crystal  space group  functional  result
hexagonal TiBeB  P6₃/mmc  DFT (r2SCAN)  phonon-limited resistivity at room temperature along the most conductive direction (r2SCAN) 14.00 μΩ-cm; resistivity ratio of the least conductive to the most conductive direction at the r2SCAN level 1.00; Ziman resistivity ρe-ph at T = 77 K 0.78 μΩ-cm; phonon-limited (1/ρ)(dρ/dT) at room temperature from r2SCAN 0.478 % per K; Drude relaxation time at room temperature (r2SCAN) 12.1 fs; r2SCAN plasma frequency 5.37 eV
monoclinic BaPd₂SnAs  P2₁/m  DFT (r2SCAN)  phonon-limited resistivity at room temperature along the most conductive direction (r2SCAN) 31.53 μΩ-cm; resistivity ratio of the least conductive to the most conductive direction at the r2SCAN level 1.70; Ziman resistivity ρe-ph at T = 77 K (r²SCAN) 7.71 μΩ-cm; relative temperature coefficient of the electron-phonon resistivity, d(ln ρ)/dT, at room temperature 0.344 % per K; Drude relaxation time at room temperature (r2SCAN) 6.6 fs; r2SCAN plasma frequency 4.50 eV
tetragonal TiPd₂Al₃  P4/mmm  DFT (r2SCAN)  phonon-limited resistivity at room temperature along the most conductive direction (r2SCAN) 16.82 μΩ-cm